First-principles data

crystal, symmetry, functional, occupation n_2p per F atom, centroid of the occupied F 2p PDOS (E_VBM = 0) [eV]
HfVO4F, C2/m, r²SCAN, 5.6, -3.32